PBEsol predicts that Ti at the W position (Ti_W) in WMn4Ru [F-43m, cubic] (1 of 4 replaced) (remark: doubtful: the average over energy may be far from the value at the Fermi level itself, and can even change the other way) has a DOS near E_F (about ±0.4 eV) of 1.151 states/eV per atom.
r2SCAN gives Ta2NbMo3 [I4/mmm] a DOS near E_F (about ±0.4 eV) of 0.744 states/eV per atom.
LDA predicts that vanadium at the Nb position in NbMo2CrN4 [P3m1, trigonal] (1 of 4 replaced) has a DOS near E_F (about ±0.4 eV) of 0.520 states/eV per atom.
optB88-vdW gives TaNb5P6 [Amm2, orthorhombic] a DOS near E_F (about ±0.4 eV) of 0.364 states/eV per atom.
PBEsol gives BaCaMn8As4 [P2/m] (remark: doubtful: the cells may be in different spin or electronic states, so their differences needn't come from the stated change) a DOS near E_F (about ±0.4 eV) of 0.778 states/eV per atom, a DOS spin polarization near E_F of 20.25 % and a maximum local spin moment of 2.282 μB.
LDA predicts that L21 Co2MnGa has a DOS near E_F (about ±0.4 eV) of 0.741 states/eV per atom, a DOS spin polarization near E_F of 61.77 % and a maximum local spin moment of 2.518 μB. When it is measured, the ordered moment is 3 μB (L21, for Mn).
r2SCAN+SOC gives a neutral vacant In site (Va_In) in MgSc2In [Pmmm, orthorhombic] (32-site supercell) a DOS near E_F (about ±0.4 eV) of 0.910 states/eV per atom.
r2SCAN gives Fe3Ir8 [C2/m, monoclinic] ([001], [010] shear strain component = +1.12%) a DOS near E_F (about ±0.4 eV) of 0.767 states/eV per atom, a DOS spin polarization near E_F of 0.36 % and a maximum local spin moment of 3.197 μB.
r2SCAN-L gives HfB12 [Fm-3m] a DOS near E_F (about ±0.4 eV) of 0.098 states/eV per atom.
r2SCAN+rVV10+SOC gives a neutral Ga antisite on the Ca site (Ga_Ca) (14-fold site) in Ca5MgGa2 [Fmmm, orthorhombic] (32-site supercell) a DOS near E_F (about ±0.4 eV) of 0.747 states/eV per atom.
r2SCAN+SOC gives Pt2PdAl [Fmmm, orthorhombic] a DOS near E_F (about ±0.4 eV) of 0.541 states/eV per atom.
rev-vdW-DF2 gives the neutral H interstitial (H_i) in Ti3Mo2Pt [P4/mmm, tetragonal] (24-site supercell) a DOS near E_F (about ±0.4 eV) of 0.912 states/eV per atom.